DFT results

LiScFe2P2 (Pmn21) was studied in DFT-r2SCAN, where its cell volume V (Z = 2) equals 167.6 Å³ and its volume per atom equals 13.97 Å³. Mn4Ir5Pd3 (P4mm) was studied in DFT-r2SCAN, where its unit cell volume equals 171.1 Å³ and its number of formula units Z equals 1.